Calculated properties

When Pt₄Ni₃Ti [I4/mmm] is calculated with r²SCAN, the calculated band gap is 0.00 eV.